## orthorhombic CrSbZr (Pnma), uniaxial [010] strain of +1.6%
SevenNet-l3i5 (machine-learned potential) results
E(ε) − E(0): 0.568 meV per atom
σ (uniaxial, tension positive): 0.603 GPa